| Crystal | Space group | System | Functional | Linear specific heat coefficient γ [mJ/(mol K²)] |
|---|---|---|---|---|
| W₅Ru₃ | Pm, no. 6 | cell parameters taken from W₅Mo₃ | PBEsol+DMFT | 16.896 |
| TiVB₂ | Pm, no. 6 | - | PBEsol+DMFT | 5.476 |
| Cr₂Co₅Ni | I4/mmm, no. 139 | - | PBEsol+DMFT | 86.32 |
| YCo₂Si₂ | I4/mmm, no. 139 | at 20 GPa | PBEsol+DMFT | 7.615 |